Formula  Space group  Case  Functional  Remark  Result
trigonal Sn₂CaTe₃  P3̄m1  -  r2SCAN  -  electron band mass 0.19 m_e
tetragonal Mo₄B  P4₂/mnm  -  r2SCAN  -  density 9.61 g/cm³; decomposition energy (negative if stable) 63 meV atom⁻¹; energy of cohesion 5.89 eV atom⁻¹; Fermi-level density of states 0.70 per eV per atom
orthorhombic AlAs  Pbam  carriers: holes  HSE06  -  mh* in the lightest direction (HSE06) 0.54 m_e; maximum effective mass of holes over all directions with the HSE06 hybrid functional 1.12 m_e; assured hole density-of-states effective mass (HSE06) 0.63 m_e; HSE06 hole complexity factor 0.9; assured hole Fermi surface complexity factor (HSE06) 0.9; smallest HSE06 direct gap between the top two valence bands near the band edge 0.06 eV
orthorhombic RuK₂ONCl₅  Pnma  -  r2SCAN  -  principal component of the electric field gradient at the nitrogen site -2.91 ×10²¹ V/m²; ηQ(N) 0.02; unsigned quadrupole coupling constant (QCC) of N 1.44 MHz; position of the highest-frequency peak in the nitrogen NQR spectrum 1.09 MHz
cubic RhNiMnMg  F4̄3m  -  r2SCAN + SOC  -  Mn orbital moment for magnetization along the a axis 0.010 μ_B; Ni orbital moment for magnetization along the a axis 0.029 μ_B; Rh orbital moment for magnetization along the a axis 0.003 μ_B
orthorhombic CuYS₂  Pnma  conduction electrons  r2SCAN + SOC  -  (S²σ/τ)_max at room temperature 16 ×10¹⁰ W/(m K² s); (S²σ/τ)_max at T = 600 K 36 ×10¹⁰ W/(m K² s); (S²σ/τ)_max at T = 900 K 60 ×10¹⁰ W/(m K² s)
orthorhombic IrCaO₃  Cmcm  -  r2SCAN  -  E_coh (SOC) 5.32 eV atom⁻¹
MoRh2Al  P4/mmm  -  PBEsol  -  softest optical mode frequency at q = 0 (negative if unstable) 144.6 cm-1
cubic PtFe₄W  F4̄3m  -  r2SCAN  -  shear modulus of elasticity 100 GPa; Young's modulus 258 GPa; Poisson ratio 0.29; density 13.2 g/cm³; incompressibility K 205 GPa; universal anisotropy index A^U 0.55
triclinic Al₃Sr₃N₅  P1̄  -  r2SCAN  -  effective mass of electrons at an angle of 2° to [111] 0.32 m_e; effective mass of electrons at an angle of 19° to [11̄0] 0.35 m_e; effective mass of electrons at an angle of 6° to [111̄] 0.41 m_e
tetragonal Pd₄BaSbAs₂  P4/mmm  -  r2SCAN  -  heat of formation -0.65 eV atom⁻¹
AgGaP2S6  C2  -  r2SCAN and r2SCAN+rVV10  signs depend on the cell's orientation  EO coefficient r43 -0.05 pm/V; EO coefficient r63 0.02 pm/V
cubic Ir₇V  Fm3̄m  -  r2SCAN  -  imaginary dielectric function ε2 (interband only) at 3 eV 23; imaginary dielectric function ε2 (interband only) at 5 eV 9.2
trigonal Mo₂Te₃Se  P3m1  -  HSE06 + SOC  -  number density of carriers of each sign without doping at 600 K 1.6e+16 cm⁻³; number density of carriers of each sign without doping at 900 K 6.8e+17 cm⁻³
tetragonal AlPdNi  P4/mbm  superlattice period 1 + 1  PBEsol  -  density of states N(E) averaged over approximately EF ± 0.4 eV 0.547 states/eV per atom
trigonal K₂NaAg₃C₆N₆  P3̄1m  -  r2SCAN  -  incompressibility 19 GPa